1. SbP9 (space group No. 11): r2SCAN+rVV10 total spin moment per formula unit 0.00 μB
2. CrWBr6 (space group No. 162): r2SCAN+rVV10 total spin moment per formula unit 0.00 μB
3. CsCl-type CoSi: DFT (LDA) magnetic moment per formula unit 0.34 μB
4. wurtzite-kesterite Cu2ZnSiSe4: DFT-HSE06 net magnetic moment 0.00 μB/formula unit
5. Ge15Si3Se28S8 (space group No. 25): HSEsol total spin moment 0.00 μB/formula unit
6. Rb2O2 (space group Immm): DFT-r2SCAN total spin moment 0.00 μB per formula unit
7. NiBe2 (space group No. 227): DFT-r2SCAN magnetic moment 0.00 μB/formula unit
8. CaLu3Mg2Ga3 (space group No. 38): DFT-r2SCAN net moment 0.00 μB per formula unit
9. Sc4SiTe3 (space group No. 13): r2SCAN+rVV10 net magnetic moment per formula unit 0.00 μB
10. Cs3Na2PuCl9 (space group P-3m1): r2SCAN+rVV10 net moment 4.00 μB/formula unit
11. Pd2InGa (space group No. 194): DFT-r2SCAN magnetic moment 0.00 μB per formula unit
12. AlSbO4 (space group No. 82): DFT-r2SCAN total magnetic moment per formula unit 0.00 μB
13. GdNi7Au2Ag2 (space group No. 166): PBE+U (remark: another spin order may be lower) net moment 4.66 μB/formula unit
14. GdScWO6 (space group No. 150): BEEF-vdW (remark: the magnetic order is undecided) net moment per formula unit 2.33 μB
15. ReMo2Mn (space group No. 216): AM05 (remark: not the ground state) net magnetic moment per formula unit 2.00 μB
16. Y3GaO (space group No. 63): DFT-r2SCAN total spin moment 0.00 μB per formula unit
17. Ta2Nb2Fe (space group I4/mmm): HISS (remark: another spin order may be lower) magnetic moment per formula unit 0.99 μB
18. CsLuO2 (space group No. 164): r2SCAN+rVV10 total spin moment per formula unit 0.00 μB
19. KTlInTiCl6 (space group No. 146): DFT (LDA) (remark: another spin order may be lower) total magnetic moment 1.0 μB per formula unit
20. TiHS (space group No. 187): DFT-r2SCAN magnetic moment 0.00 μB/formula unit
21. LiCu3MnS4 (space group No. 215): DFT-r2SCAN net moment 3.00 μB/formula unit
22. La2CrNiO6 (space group Fm-3m): DFT-PBEsol (remark: another spin order may be lower) total magnetic moment 4.0 μB/formula unit
23. MoPt2Se6 (space group No. 12): HLE17 (remark: another spin order may be lower) total magnetic moment 2.04 μB per formula unit
24. BaMg2Ga2N4 (space group P4/m): DFT-r2SCAN total spin moment per formula unit 0.00 μB